Sn(IO3)4 (tin(IV) iodate) (space group P-1, no. 2) by r2SCAN+rVV10 → elastic tensor component C44 29.9 GPa, elastic tensor component C55 28.9 GPa, elastic tensor component C66 34.5 GPa, elastic tensor component C14 10.0 GPa, elastic tensor component C15 -2.6 GPa, elastic tensor component C16 4.9 GPa
CaMg5Zn2 (space group Immm, no. 71) by r2SCAN → elastic tensor component C44 35.0 GPa, elastic tensor component C55 39.5 GPa, elastic tensor component C66 39.6 GPa
NaTlFe2Br8 (space group C2/m, no. 12) by r2SCAN+U+rVV10 → elastic tensor component C44 8.9 GPa, elastic tensor component C55 3.9 GPa, elastic tensor component C66 3.5 GPa, elastic tensor component C15 -1.1 GPa, elastic tensor component C25 -1.4 GPa, elastic tensor component C35 -1.5 GPa
Pt5AgSi (space group P4/mmm) by r2SCAN → elastic tensor component C11 282 GPa, elastic tensor component C12 214 GPa, elastic tensor component C13 174 GPa, elastic tensor component C33 278 GPa, elastic tensor component C44 60.0 GPa, elastic tensor component C66 119 GPa
InSe3 (space group P1, no. 1) by r2SCAN+rVV10 → elastic tensor component C45 1.4 GPa, elastic tensor component C46 -0.9 GPa, elastic tensor component C56 0.5 GPa
Y4PdAl12 (space group Im-3m, no. 229) by r2SCAN → elastic tensor component C11 173 GPa, elastic tensor component C12 45.1 GPa, elastic tensor component C44 69.1 GPa
Pr4Si3S12 (space group R3c, no. 161) by r2SCAN → elastic tensor component C11 80.5 GPa, elastic tensor component C12 52.0 GPa, elastic tensor component C13 39.4 GPa, elastic tensor component C33 108 GPa, elastic tensor component C44 24.6 GPa, elastic tensor component C14 4.9 GPa
Mg3Al14O24 (space group Cm, no. 8) by r2SCAN → elastic tensor component C11 384 GPa, elastic tensor component C12 90.5 GPa, elastic tensor component C13 116 GPa, elastic tensor component C22 396 GPa, elastic tensor component C23 137 GPa, elastic tensor component C33 346 GPa